DFT results

1. ScAu2 (I4/mmm): MACE-MPA-0 (a learned potential that was trained on PBE), at its own relaxed structure and not DFT's unit cell volume (Z = 2) 113.0 Å³
2. Tl4CdI6 (P4/mnc): vdW-DF2 unit cell volume 948.6 Å³, number of formula units Z 2
3. Pd2InS3 (P-3m1): DFT-r2SCAN unit cell volume 228.4 Å³, number of atoms in the cell 12, volume per atom 19.03 Å³
4. MgCdSSe (Pmc21): DFT-HSE06 unit cell volume (8 atoms) 206.3 Å³
5. PbSrPBr (R3m): N12 unit cell volume (hexagonal axes, 12 atoms) 371.5 Å³
6. Sr5Nb4O15 (P-3c1): HSEsol unit cell volume 619.7 Å³, number of atoms in the cell 48
7. CsRuIr2As3 (P21/m): DFT-r2SCAN unit cell volume (14 atoms) 348.6 Å³, volume per atom 24.90 Å³
8. Au2In (Cmc21): DFT-r2SCAN unit cell volume (Z = 4) 241.2 Å³, volume per atom 20.10 Å³
9. Mg4ZnTe5 (R-3m): DFT-PBEsol unit cell volume (hexagonal axes) 755.3 Å³, number of formula units Z 3
10. Au3VTe4 (P-43m): LAK unit cell volume 258.3 Å³, number of atoms in the cell 8, volume per atom 32.29 Å³
11. Sr2AgAuAs2 (P-6m2): DFT-PBE unit cell volume (Z = 1) 153.3 Å³
12. Be2Ge3O8 (P2/m): DFT-r2SCAN unit cell volume 237.1 Å³, number of formula units Z 2, volume per atom 9.120 Å³
13. HfTaC2 (R-3m): vdW-DF-cx unit cell volume (hexagonal axes) 139.8 Å³, number of atoms in the cell 12
14. Sc3BiSe6 (P21/m): DFT-PBEsol unit cell volume 465.5 Å³, number of formula units Z 2
15. NaH2I (Pmmn): DFT-PBEsol (remark: doubtful: two programs disagree under PBEsol) unit cell volume (8 atoms) 200.4 Å³
16. AgCuIn2 (Pmm2): DFT (LDA) unit cell volume (4 atoms) 73.04 Å³
17. EuCo4P3 (P4/mmm): DFT-PBEsol unit cell volume (Z = 1) 105.7 Å³
18. WPd2 (Immm): PET-MAD-S 1.6 (machine-learned potential) unit cell volume 89.45 Å³, number of atoms in the cell 6
19. Mo2S3Se (Pm): SevenNet-l3i5+D3(BJ) (machine-learned potential) unit cell volume (12 atoms) 215.5 Å³
20. NdIr3B2 (P6/mmm): MACE-MPA-0 (machine-learned potential) unit cell volume 83.14 Å³, number of formula units Z 1, volume per atom 13.86 Å³
21. BaTe (R3m): DFT-PBEsol unit cell volume (hexagonal axes) 506.0 Å³, number of atoms in the cell 12
22. Sr2AgMg (P4/mmm): DFT-PBEsol unit cell volume (4 atoms) 126.5 Å³, volume per atom 31.63 Å³
23. Ra2BiO4 (Cmmm): DFT-r2SCAN unit cell volume 541.2 Å³, number of formula units Z 4, volume per atom 19.33 Å³
24. MgAl (P4/mmm): DFT-r2SCAN unit cell volume (2 atoms) 37.72 Å³
25. LiMnCoSi (F-43m): DFT-PBE unit cell volume 178.6 Å³, number of formula units Z 4
26. Yb5Pd2 (C2/c): DFT-r2SCAN unit cell volume (28 atoms) 763.8 Å³
27. Rb4La2BiSbF16 (P1): DFT-r2SCAN unit cell volume (Z = 2) 808.8 Å³
28. K2Fe(SO4)2·6H2O Tutton salt: r²SCAN+U unit cell volume (Z = 2) 656.6 Å³, volume per atom 10.59 Å³
29. Pt2CuGa (P4/mmm): mBEEF unit cell volume (Z = 1) 54.17 Å³
30. Mg2Cd4SeS4Te (Cm): DFT-HSE06 unit cell volume 641.3 Å³, number of formula units Z 2
31. YSc3O6 (Ia-3): DFT-HSE06 unit cell volume (80 atoms) 1006 Å³
32. BaPdSn2 (R-3m): DFT-r2SCAN unit cell volume (hexagonal axes) 345.0 Å³, number of atoms in the cell 12